Calculated properties

La2PdSi3 [No. 5] was studied in GGA-PBEsol, where its cell volume V equals 253.8 Å³, its number of formula units Z equals 2 and its volume per atom equals 21.15 Å³. Hf2Ga [No. 140] was studied in r²SCAN, where its cell volume V (Z = 4) equals 235.0 Å³ and its volume per atom equals 19.58 Å³. Zr2NbAu [No. 131] was studied in LDA, where its unit cell volume equals 149.6 Å³ and its number of atoms in the cell equals 8. CuHg2AlSe4 [No. 121] was studied in PET-OMAD-S (machine-learned potential), where its unit cell volume (16 atoms) equals 396.4 Å³ and its volume per atom equals 24.77 Å³. Within LDA+U, Mg2GdPd [No. 139] (remark: doubtful: it relaxed to a cell whose proportions differ from the given one's by over 8%) is found to have a unit-cell volume of 154.7 Å³ and a number of atoms in the cell of 8. Within r²SCAN, defect chalcopyrite HgAl2S4 is found to have a volume of the unit cell of 318.8 Å³, a number of atoms in the cell of 14 and a volume per atom of 22.77 Å³. CuCoBr2I2 [P1] was studied in MACE-MPA-0 (machine-learned potential), where its conventional cell volume equals 214.0 Å³ and its number of formula units Z equals 1. Within SevenNet-l3i5+D3(BJ) (machine-learned potential), LiSb3O4Br2 [No. 38] is found to have a unit-cell volume (20 atoms) of 343.1 Å³.